| compound | symmetry | method | isochoric heat capacity (50 K) [J/(mol K)] | isochoric heat capacity (100 K) [J/(mol K)] | isochoric heat capacity (200 K) [J/(mol K)] | isochoric heat capacity (298 K) [J/(mol K)] | isochoric heat capacity (600 K) [J/(mol K)] | isochoric heat capacity (1000 K) [J/(mol K)] |
|---|---|---|---|---|---|---|---|---|
| Cu2MnGeS4 | Pmn21 | DFT-r2SCAN | 51.2 | 105.6 | 161.6 | 180.0 | 194.4 | 197.6 |